We ran r²SCAN on Nb3Mg2Pb4SbO20 (Cm) and found that its unit cell volume is 748.2 Å³, its number of atoms in the cell is 60 and its volume per atom is 12.47 Å³.

We ran BEEF-vdW on AlCuCo (I4mm) and found that its unit cell volume (Z = 2) is 72.60 Å³.

We ran r2SCAN+rVV10 on TaAgCs2S4 (C2) and found that its unit cell volume is 504.6 Å³ and its number of formula units Z is 2.

We ran PBE on SnMnCs2Te4 (I-42m) and found that its unit cell volume (16 atoms) is 651.5 Å³.

When BiSn2InCs4 (C2/c) is calculated with r²SCAN, the unit cell volume is 3062 Å³ and the number of formula units Z is 8.

When ZrHfSiGeO8 (I-4m2) is calculated with PBEsol, the unit cell volume is 270.2 Å³ and the number of formula units Z is 2.

When ScAsO3 (Pnma) is calculated with r²SCAN, the unit cell volume is 238.2 Å³ and the number of atoms in the cell is 20.

When GaCu2Zr (P63/mmc) is calculated with PBEsol, the unit cell volume is 118.8 Å³ and the number of atoms in the cell is 8.